Al7BN8 in Cm, interstitial N | r2SCAN with HSE06 band edges (remark: further charges may be stable) | unpaired-spin count for q = +3: 0.00 | unpaired-spin count for q = +2: 1 | unpaired-spin count for q = 0: 1 | unpaired-spin count for q = -1: 0.00 | unpaired-spin count for q = -3: 0.00
orthorhombic CaZr2TeO8 in No. 65, nickel replacing zirconium | r2SCAN with HSE06 band edges | unpaired-spin count for q = +2: 0.00 | unpaired-spin count for q = 0: 0.00 | unpaired-spin count for q = -1: 1 | unpaired-spin count for q = -2: 2 | unpaired-spin count for q = -4: 2
CdS in P63mc, Ag on Cd's site, site 2b at 1/3 2/3 0.25 | r2SCAN+rVV10 with HSE06 band edges (remark: further charges may be stable) | unpaired-spin count for q = 0: 1 | unpaired-spin count for q = -1: 0.00
CaWO4 in I41/a, Cl on O's site | r2SCAN with HSE06 band edges (remark: further charges may be stable) | unpaired-spin count for q = +1: 0.00 | unpaired-spin count for q = 0: 1
wurtzite gallium(III) nitride in No. 186, antisite gallium on the nitrogen sublattice | r2SCAN with HSE06 band edges (remark: further charges may be stable) | unpaired-spin count for q = +4: 0.00 | unpaired-spin count for q = +3: 1 | unpaired-spin count for q = +1: 1 | unpaired-spin count for q = -1: 1
orthorhombic HgZn3Se4 in No. 31, antisite selenium on the mercury sublattice | r2SCAN+rVV10 with HSE06 band edges (remark: further charges may be stable) | unpaired-spin count for q = +1: 1 | unpaired-spin count for q = 0: 0.00 | unpaired-spin count for q = -2: 0.00
orthorhombic magnesium orthogermanate in No. 74, antisite germanium on the magnesium sublattice, multiplicity 4, Wyckoff letter c, fractional position 0.25, 0.25, 0.25 | r2SCAN with HSE06 band edges (remark: further charges may be stable) | unpaired-spin count for q = +2: 0.00 | unpaired-spin count for q = +1: 1
tetragonal CdZnS2 in No. 115, lithium replacing cadmium | r2SCAN with HSE06 band edges | unpaired-spin count for q = +1: 0.00 | unpaired-spin count for q = 0: 1 | unpaired-spin count for q = -1: 0.00
Ga8SbAs7 in F-43m, interstitial Sb | r2SCAN with HSE06 band edges | unpaired-spin count for q = +1: 0.00 | unpaired-spin count for q = 0: 1
Mg3Al2Si3O12 in Ia-3d, Mg on Al's site | r2SCAN with HSE06 band edges (remark: further charges may be stable) | unpaired-spin count for q = 0: 1 | unpaired-spin count for q = -1: 0.00
scheelite-type yttrium vanadate, nitrogen replacing oxygen | r2SCAN with HSE06 band edges (remark: further charges may be stable) | unpaired-spin count for q = +3: 0.00 | unpaired-spin count for q = +2: 1 | unpaired-spin count for q = +1: 0.00 | unpaired-spin count for q = 0: 1 | unpaired-spin count for q = -1: 0.00
cubic Na3SbO3 in No. 217, antisite sodium on the antimony sublattice | r2SCAN with HSE06 band edges (remark: further charges may be stable) | unpaired-spin count for q = 0: 2 | unpaired-spin count for q = -1: 1 | unpaired-spin count for q = -2: 0.00
alpha-AlF3 in R-3c, Mg on Al's site | r2SCAN with HSE06 band edges (remark: further charges may be stable) | unpaired-spin count for q = 0: 1 | unpaired-spin count for q = -1: 0.00
Cs2SO4 in Pnma, N on O's site, site 4c at 0.2 0.25 0.45 | r2SCAN with HSE06 band edges | unpaired-spin count for q = +1: 2 | unpaired-spin count for q = 0: 1 | unpaired-spin count for q = -1: 0.00
orthorhombic Ba4SeS3 in No. 65, selenium vacancy defect | r2SCAN+rVV10 with HSE06 band edges (remark: further charges may be stable) | unpaired-spin count for q = +2: 0.00 | unpaired-spin count for q = +1: 1 | unpaired-spin count for q = 0: 0.00
olivine-type magnesium thioaluminate, antisite magnesium on the aluminum sublattice, Wyckoff site 4a, x = 0, y = 0, z = 0 | r2SCAN with HSE06 band edges (remark: further charges may be stable) | unpaired-spin count for q = 0: 1 | unpaired-spin count for q = -1: 0.00
rhombohedral HgIn4As4Se in No. 160, manganese replacing indium, Wyckoff site 3a, x = 0, y = 0, z = 0.6 | r2SCAN+rVV10 with HSE06 band edges | unpaired-spin count for q = 0: 4 | unpaired-spin count for q = -1: 5
orthorhombic CaAl4S7 in No. 31, aluminum vacancy defect, site 4b, x/a = 0.25, y/b = 0.84, z/c = 0.73 | r2SCAN with HSE06 band edges | unpaired-spin count for q = +3: 0.00 | unpaired-spin count for q = +2: 1 | unpaired-spin count for q = +1: 0.00 | unpaired-spin count for q = -1: 0.00 | unpaired-spin count for q = -3: 0.00
monoclinic YIn3S6 in No. 11, tin replacing indium, Wyckoff 2e, x = 0.98, y = 0.25, z = 0.7 | r2SCAN with HSE06 band edges | unpaired-spin count for q = +1: 0.00 | unpaired-spin count for q = 0: 1 | unpaired-spin count for q = -1: 0.00
triclinic GeAt4O12 in No. 2, fluorine replacing oxygen, 2i Wyckoff site with reduced coordinates (0.27, 0.11, 0.55) | r2SCAN with HSE06 band edges | unpaired-spin count for q = +1: 0.00 | unpaired-spin count for q = 0: 1 | unpaired-spin count for q = -1: 0.00
monoclinic CdSO4·H2O in No. 14, cadmium self-interstitial | r2SCAN with HSE06 band edges | unpaired-spin count for q = +2: 0.00 | unpaired-spin count for q = 0: 0.00 | unpaired-spin count for q = -1: 1 | unpaired-spin count for q = -2: 0.00
cubic La3Au3Bi4 in No. 220, bismuth self-interstitial | r2SCAN+rVV10 with HSE06 band edges | unpaired-spin count for q = +3: 0.00 | unpaired-spin count for q = +2: 1 | unpaired-spin count for q = +1: 0.00 | unpaired-spin count for q = 0: 1
monoclinic Sr3MoO6 in No. 14, lanthanum replacing strontium, Wyckoff site 2a, x = 0, y = 0, z = 0 | r2SCAN with HSE06 band edges (remark: further charges may be stable; Its formation energy is below zero at every Fermi level, so either the crystal takes up this defect in bulk, or a competing phase that would limit it isn't listed) | unpaired-spin count for q = +1: 0.00 | unpaired-spin count for q = 0: 1
monoclinic Sr4Cu2O7 in No. 14, nitrogen replacing oxygen, Wyckoff site 2a, x = 0, y = 0, z = 0 | r2SCAN with HSE06 band edges | unpaired-spin count for q = +2: 1 | unpaired-spin count for q = +1: 0.00 | unpaired-spin count for q = 0: 1